First-principles data

According to DFT (PBEsol), trigonal In3AsSb2 (P3m1) has a frequency of the lowest Γ-point optical mode (negative values denote imaginary frequencies) of 29.82 cm⁻¹.

At the DFT (PBEsol) level, orthorhombic NbTaHfC2 (Imm2) (+2% equibiaxial strain in (001), other strain components zero) shows a frequency of the lowest Γ-point optical mode (negative values denote imaginary frequencies) of 118.2 cm⁻¹.

According to PET-OMAD-S (machine-learned potential), orthorhombic Ag3Pd5 (Cmmm) has a frequency of the lowest Γ-point optical mode (negative values denote imaginary frequencies) of 90.32 cm⁻¹.

At the PET-OMAD-S+D3(BJ) (machine-learned potential) level, ZrSSe (P21/m) (+0.75% biaxial strain in the (100) plane) shows a frequency of the lowest Γ-point optical mode (negative values denote imaginary frequencies) of 81.33 cm⁻¹.

According to DFT (PBEsol), tetragonal ordered Mg0.5Zn0.5Se (P-4m2) has a frequency of the lowest Γ-point optical mode (negative values denote imaginary frequencies) of 70.07 cm⁻¹, a mean κ_lat (T = 300 K) of 12.57 W/(m·K), a phonon thermal conductivity κph in the plane normal to c at 300 K of 13.29 W/(m·K), a c-axis lattice thermal conductivity at 300 K of 11.13 W/(m·K) and an orientation-averaged phonon thermal conductivity at 300 K for isotopically pure material of 13.17 W/(m·K).

At the SevenNet-0 (machine-learned potential) level, Mn2TaNbO8 (P2) shows a frequency of the lowest Γ-point optical mode (negative values denote imaginary frequencies) of 105.1 cm⁻¹.

At the PET-OMAD-S (machine-learned potential) level, trigonal Cu2IrMg6 (P-3m1) shows a frequency of the lowest Γ-point optical mode (negative values denote imaginary frequencies) of 49.60 cm⁻¹.

According to DFT (PBEsol), CaCu2Ga3 (P6/mmm) has a frequency of the lowest Γ-point optical mode (negative values denote imaginary frequencies) of 65.26 cm⁻¹, a phonon contribution to the basal-plane electrical resistivity at 300 K of 11.72 μΩ-cm, a phonon-induced electrical resistivity in the c direction at 300 K of 9.164 μΩ-cm, a λep of 0.354 and an average distance an electron travels between collisions at 300 K of 12.73 nm.